At the r²SCAN shifted to the HSE06 gap level, Li6AsS5I in Cc shows a theoretical onset–gap separation (E_onset − E_gap) of 0.86 eV, a direct-transition absorption onset at α = 10 × 10⁴ cm⁻¹ of 4.00 eV, an α_dir(589 nm) of 0.00 per μm and a photovoltaic efficiency limit of a 0.5 μm film from direct optical transitions of 5.6 %.
According to DFT (r2SCAN), Sc3AsS2 in Immm has a heat of formation of -1.95 eV/atom.